Computed values

rigid-ion Morse (force field) predicts that the scandium manganese zirconium oxide Sc₂MnZrO₆ [R3] has a unit-cell volume (hexagonal axes) of 364.1 Å³ and a number of atoms in the cell of 30.

r²SCAN predicts that the rubidium silver hafnium selenide RbAgHfSe₃ [Cmcm] has a unit-cell volume of 640.1 Å³ and a number of atoms in the cell of 24.